Y-Ag-Zn compound Y$_6$Ag$_5$Zn in Cmmm, no. 65
functional: r2SCAN
E$_{hull}$: 2 meV per atom
atomisation energy per atom: 3.71 eV atom⁻¹
DOS at the Fermi level: 0.54 per eV per atom
unenhanced Sommerfeld coefficient γ: 15.2 mJ/(mol K²)
theoretical density: 6.66 g/cm³

Ge$_2$WSe$_7$ in P2, no. 3
functional: PET-MAD, harmonic, on a structure that the potential relaxed and DFT didn't
upper-to-lower edge frequency ratio of the lowest phonon band gap (machine-learning potential, 1 if no gap): 1.12
zero-point energy from a machine-learned potential: 29.7 meV per atom
S$_{vib}$ (298 K, MLIP): 375 J/(mol K)

BaCoOsO$_6$ (barium cobalt osmium oxide) in P312, no. 149
functional: r²SCAN+U
S$_{vib}$ at 50 K: 20.7 J/(mol K)
S$_{vib}$ at 100 K: 54.9 J/(mol K)
S$_{vib}$ at 200 K: 122.4 J/(mol K)
S$_{vib}$ at 298 K: 181.8 J/(mol K)
S$_{vib}$ at 600 K: 314.1 J/(mol K)
S$_{vib}$ at 1000 K: 422.1 J/(mol K)

Mg$_{31}$BeSe$_{32}$ (magnesium beryllium selenide) in P$\bar{4}$3m, no. 215, element: Be
functional: r²SCAN, harmonic, at constant volume
harmonic vibrational heat capacity at 298 K calculated with r2SCAN: 1459 J/(mol K)

CrPd$_9$Te$_2$ (chromium palladium telluride) in P4/mmm, no. 123
functional: r2SCAN
E$_{hull}$: 75 meV per atom
atomisation energy per atom: 3.91 eV atom⁻¹
DOS at the Fermi level: 0.80 per eV per atom
unenhanced Sommerfeld coefficient γ: 22.7 mJ/(mol K²)
theoretical density: 10.89 g/cm³
formation energy per atom including spin-orbit coupling: -0.155 eV atom⁻¹

Mg-Ir-In compound MgIrIn in Pmmm, no. 47
functional: r2SCAN
E$_{hull}$: 23 meV per atom
atomisation energy per atom: 4.13 eV atom⁻¹
DOS at the Fermi level: 0.30 per eV per atom
unenhanced Sommerfeld coefficient γ: 2.13 mJ/(mol K²)
theoretical density: 8.97 g/cm³
formation energy per atom including spin-orbit coupling: -0.370 eV atom⁻¹

Hf3Sb in I-4
functional: r2SCAN
E$_{hull}$: 0.0 meV per atom
atomisation energy per atom: 5.85 eV atom⁻¹
DOS at the Fermi level: 0.55 per eV per atom
unenhanced Sommerfeld coefficient γ: 5.16 mJ/(mol K²)
theoretical density: 12.28 g/cm³
formation energy per atom including spin-orbit coupling: -0.440 eV atom⁻¹
experiment: density 12.37 g/cm³ (Fe3P type, X-ray density, X-ray powder diffraction)

LaNi$_2$GeSb in P4/nmm, no. 129
functional: PBEsol+DMFT
coefficient of the T-linear term in the electronic heat capacity: 6.260 mJ/(mol K²)

Na$_2$TcBr$_6$ (sodium technetium bromide) in P2$_1$/c, no. 14
functional: r²SCAN+rVV10
S$_{vib}$ at 50 K: 70.2 J/(mol K)
S$_{vib}$ at 100 K: 168.3 J/(mol K)
S$_{vib}$ at 200 K: 302.4 J/(mol K)
S$_{vib}$ at 298 K: 387.0 J/(mol K)
S$_{vib}$ at 600 K: 541.8 J/(mol K)
S$_{vib}$ at 1000 K: 655.2 J/(mol K)

V-Pt compound VPt$_3$ in P6$_3$/mmc, no. 194, (0001) surface plane, 4.5 Å film
functional: PBEsol+DMFT
coefficient of the T-linear term in the electronic heat capacity: 19.780 mJ/(mol K²)

Ti-V compound TiV$_3$ in P4/nmm, no. 129
functional: r2SCAN
E$_{hull}$: 23 meV per atom
atomisation energy per atom: 4.66 eV atom⁻¹
DOS at the Fermi level: 1.14 per eV per atom
unenhanced Sommerfeld coefficient γ: 10.80 mJ/(mol K²)
theoretical density: 5.66 g/cm³
experiment: V0.75Ti0.25 (alloy, bcc, Im-3m): Sommerfeld coefficient 10.6 mJ/(mol K²) (normal state)

Eu2PtH4 in I4/mmm
functional: r2SCAN
E$_{hull}$: 0.0 meV per atom
atomisation energy per atom: 3.52 eV atom⁻¹
DOS at the Fermi level: 0.67 per eV per atom
unenhanced Sommerfeld coefficient γ: 11.13 mJ/(mol K²)
theoretical density: 8.88 g/cm³
formation energy per atom including spin-orbit coupling: -0.745 eV atom⁻¹

Mo-Ir-Rh compound Mo$_5$Ir$_4$Rh in P4/mmm, no. 123, (110) surface plane, 3.9 Å film
functional: PBEsol+DMFT
coefficient of the T-linear term in the electronic heat capacity: 24.40 mJ/(mol K²)

Zr$_4$C$_2$BiS in P$\bar{6}$m2, no. 187
functional: r2SCAN
E$_{hull}$: 3 meV per atom
atomisation energy per atom: 6.56 eV atom⁻¹
DOS at the Fermi level: 0.31 per eV per atom
unenhanced Sommerfeld coefficient γ: 5.76 mJ/(mol K²)
theoretical density: 7.64 g/cm³
formation energy per atom including spin-orbit coupling: -1.145 eV atom⁻¹

HfRu2B2 in I4/mmm
functional: PBEsol+DMFT
coefficient of the T-linear term in the electronic heat capacity: 6.780 mJ/(mol K²)

MoSn$_2$S$_6$ (molybdenum tin sulfide) in P$\bar{3}$1m, no. 162
functional: PBEsol+DMFT
coefficient of the T-linear term in the electronic heat capacity: 6.903 mJ/(mol K²)

Zr-In-Pb compound Zr$_5$InPb$_3$ in P6$_3$/mcm, no. 193
functional: r2SCAN
C$_v$(50 K): 90.9 J/(mol K)
C$_v$(100 K): 167.4 J/(mol K)
C$_v$(200 K): 207.9 J/(mol K)
C$_v$(298 K): 216.9 J/(mol K)
C$_v$(600 K): 222.3 J/(mol K)
C$_v$(1000 K): 224.1 J/(mol K)

Mg-Pd-Cu compound MgPdCu$_4$ in F$\bar{4}$3m, no. 216
functional: r2SCAN
E$_{hull}$: 67 meV per atom
atomisation energy per atom: 3.74 eV atom⁻¹
DOS at the Fermi level: 0.33 per eV per atom
unenhanced Sommerfeld coefficient γ: 4.74 mJ/(mol K²)
theoretical density: 8.08 g/cm³

amorphous La$_{0.49}$Ti$_{0.23}$Zr$_{0.16}$Hf$_{0.12}$O$_{1.755}$
functional: r²SCAN+rVV10
remark: a learned potential made the glass
phonon entropy at 300 K: 2.66 k_B per atom
zero point energy E$_{ZP}$: 61.2 meV per atom

Ti-Mo-Pd compound Ti$_2$MoPd in Fm$\bar{3}$m, no. 225
functional: PBEsol
lowest Γ-point phonon frequency excluding acoustic modes (imaginary reported as negative): 197.2 1/cm
average linear thermal expansion coefficient at 300 K: 7.804 ppm/K
Grüneisen parameter at 300 K: 1.708
molar heat capacity at constant pressure and 300 K: 94.84 J/(mol K)
absolute entropy at 298.15 K: 115.20 J/(mol K)

CaRu$_2$SiP in I4mm, no. 107
functional: PBEsol+DMFT
coefficient of the T-linear term in the electronic heat capacity: 7.195 mJ/(mol K²)

TiNiPt2Al2 in Pm
functional: PBEsol+DMFT
coefficient of the T-linear term in the electronic heat capacity: 18.060 mJ/(mol K²)

Sc-Cr-Co compound Sc$_2$CrCo$_9$ in P4/mmm, no. 123
functional: PBEsol+DMFT
coefficient of the T-linear term in the electronic heat capacity: 81.01 mJ/(mol K²)

Sc$_2$HfIr$_3$Ge$_3$ (scandium hafnium iridium germanide) in Amm2, no. 38
functional: r2SCAN
E$_{hull}$: 0.0 meV per atom
atomisation energy per atom: 6.26 eV atom⁻¹
DOS at the Fermi level: 0.37 per eV per atom
unenhanced Sommerfeld coefficient γ: 7.74 mJ/(mol K²)
theoretical density: 11.97 g/cm³
formation energy per atom including spin-orbit coupling: -0.981 eV atom⁻¹